Calculated properties

At the r²SCAN+rVV10 level, monoclinic CuReBr₆ (space group C2/m) shows a DOS at E_F with SOC of 0.36 per eV per atom. According to r²SCAN, tetragonal Hf₄MoPd₃ (space group P4/mmm) has a DOS at E_F with SOC of 0.85 per eV per atom. At the r²SCAN level, rhombohedral YZr₆Sn₄ (space group R-3m) shows a DOS at E_F with SOC of 0.83 per eV per atom. At the r²SCAN level, La2Rh4Sn3Ge (space group P-4m2) shows a DOS at E_F with SOC of 0.60 per eV per atom. At the r²SCAN level, orthorhombic Pd₂Au₅Ga (space group Pbam) shows a DOS at E_F with SOC of 0.27 per eV per atom. At the r²SCAN level, tetragonal Sc₄AuZn₃ (space group P4/mmm) shows a DOS at E_F with SOC of 0.56 per eV per atom. According to r²SCAN, orthorhombic Pt₂TiIn (space group Pmmn) has a DOS at E_F with SOC of 0.65 per eV per atom. At the r²SCAN level, ZrPtSi3 (space group P2/m) shows a DOS at E_F with SOC of 0.24 per eV per atom and a spin-orbit-corrected cohesive energy E_coh of 5.60 eV/atom. At the r²SCAN level, tetragonal WMn₃Ni₁₂ (space group P4/mmm) shows a DOS at E_F with SOC of 0.56 per eV per atom and a spin-orbit-corrected cohesive energy E_coh of 4.66 eV/atom. At the r²SCAN level, MgIrSi (space group Pnma) shows a DOS at E_F with SOC of 0.35 per eV per atom and a spin-orbit-corrected cohesive energy E_coh of 4.99 eV/atom. According to r²SCAN, tetragonal Ba₃Ir₂Zn₇ (space group I4/mmm) has a DOS at E_F with SOC of 0.37 per eV per atom. According to r²SCAN+rVV10, triclinic FeMo₂Te₄ (space group P1) has a DOS at E_F with SOC of 0.26 per eV per atom. According to r²SCAN, monoclinic Hf₂ZnAs (space group P2₁/m) has a DOS at E_F with SOC of 0.45 per eV per atom. At the r²SCAN level, tetragonal Sr₂PdAu₃Ge₄ (space group P-4m2) shows a DOS at E_F with SOC of 0.45 per eV per atom. At the r²SCAN level, hexagonal RaCdGe (space group P6₃/mmc) shows a DOS at E_F with SOC of 0.10 per eV per atom. According to r²SCAN, monoclinic V₂W₄Al₃C₃ (space group C2/c) has a DOS at E_F with SOC of 0.59 per eV per atom and a spin-orbit-corrected cohesive energy E_coh of 6.30 eV/atom.